DFT results

Task: estimate the r2SCAN+U result for BaSm2CoO5 in Immm.
Answer: largest spin moment within a sphere without 4f moments 2.46 μB